{"formula": "Cu₆Hg₃Sb₄S₁₂", "sg": "R3, no. 146", "xc": "r2SCAN", "unit cell volume (hexagonal axes, 75 atoms) [Å³]": 1632}
{"formula": "HoPtIn", "sg": "P6̄2m, no. 189", "xc": "r2SCAN", "unit cell volume [Å³]": 191.6, "number of formula units Z": 3}
{"formula": "Mn₂ZnAl", "sg": "P4/mmm, no. 123", "xc": "MACE-MPA-0 (machine-learned potential)", "cell volume [Å³]": 53.45, "number of atoms in the cell": 4}
{"formula": "Sn₂CSi₅", "sg": "Cmm2, no. 35", "xc": "MS0", "cell volume V [Å³]": 326.8, "number of formula units Z": 2}
{"formula": "In₂SbPS₆", "sg": "Pmn2₁, no. 31", "xc": "PBEsol", "cell volume (Z = 2) [Å³]": 457.1}
{"formula": "ordered Sn₀.₃₁₂₅Ge₀.₄₃₇₅Si₀.₂₅", "sg": "P3m1, no. 156", "xc": "MACE-MPA-0 (machine-learned potential)", "volume of the unit cell (16 atoms) [Å³]": 415.8}
{"formula": "RuTaCN", "sg": "Amm2, no. 38", "xc": "HSE06", "volume of the conventional unit cell [Å³]": 166.2, "number of formula units Z": 4}
{"formula": "MoReS₄", "sg": "Cm, no. 8", "xc": "r2SCAN+D3(BJ)", "unit cell volume [Å³]": 212.8, "number of formula units Z": 2}
{"formula": "ordered Sn₀.₅Si₀.₅O₂", "sg": "Cmmm, no. 65", "xc": "rSCAN", "conventional cell volume (12 atoms) [Å³]": 117.9, "volume per atom [Å³]": 9.827}
{"formula": "AgCu2Sn", "sg": "Cmcm", "xc": "r2SCAN", "unit cell volume [Å³]": 251.2, "number of formula units Z": 4, "volume per atom [Å³]": 15.70}
{"formula": "Zr₂PtH₂", "sg": "I4/mmm, no. 139", "xc": "r2SCAN", "cell volume (Z = 2) [Å³]": 130.0}
{"formula": "FrRb2TaTe4", "sg": "I-42m", "xc": "HSE06", "conventional cell volume (16 atoms) [Å³]": 752.0}
{"formula": "ordered Si₀.₅Ge₀.₂₅Sn₀.₂₅", "sg": "Fmm2, no. 42", "xc": "LDA", "unit cell volume (16 atoms) [Å³]": 396.3}
{"formula": "Ag₃VS₃Te", "sg": "R3m, no. 160", "xc": "SevenNet-l3i5 (machine-learned potential)", "unit cell volume (hexagonal axes) [Å³]": 686.6, "number of atoms in the cell": 24}
{"formula": "ordered PbS₀.₇₅Se₀.₂₅Te", "sg": "P3m1, no. 156", "xc": "BEEF-vdW", "remark": "doubtful: it relaxed to a cell whose proportions differ from the given one's by over 8%", "volume of the conventional unit cell [Å³]": 400.9, "number of atoms in the cell": 12, "volume per atom [Å³]": 33.41}
{"formula": "β-Na₂S₂", "sg": "P6₃/mmc, no. 194", "xc": "r2SCAN+D4", "cell volume V [Å³]": 173.4, "number of formula units Z": 2, "volume per atom [Å³]": 21.67}
{"formula": "LaSnPb₂", "sg": "P4/mmm, no. 123", "xc": "SCAN", "conventional cell volume [Å³]": 115.9, "number of formula units Z": 1, "volume per atom [Å³]": 28.97}
{"formula": "ordered CaHf₀.₅Zr₀.₅N₂", "sg": "P2/m, no. 10", "xc": "LDA", "volume of the conventional unit cell [Å³]": 100.4, "number of atoms in the cell": 8}
{"formula": "HfMo₃N₄", "sg": "P4/mmm, no. 123", "xc": "MACE-MPA-0 (machine-learned potential)", "volume of the conventional unit cell [Å³]": 87.77, "number of atoms in the cell": 8, "volume per atom [Å³]": 10.97}
{"formula": "Zn₂TeSe", "sg": "R3m, no. 160", "xc": "HSE06+D3", "unit cell volume (hexagonal axes) [Å³]": 297.8, "number of formula units Z": 3}
{"formula": "SnClF3", "sg": "I4mm", "xc": "rev-vdW-DF2", "cell volume [Å³]": 200.3, "number of formula units Z": 2}
{"formula": "CeIr2B2", "sg": "Fddd", "xc": "r2SCAN", "cell volume [Å³]": 602.4, "number of atoms in the cell": 40, "volume per atom [Å³]": 15.06}
{"formula": "BaCuSF", "sg": "P4/nmm, no. 129", "xc": "rVV10", "unit cell volume [Å³]": 155.4, "number of atoms in the cell": 8}
{"formula": "Na2YInI6", "sg": "R3", "xc": "PET-OMat-S (machine-learned potential)", "conventional cell volume (hexagonal axes, Z = 3) [Å³]": 1283, "volume per atom [Å³]": 42.76}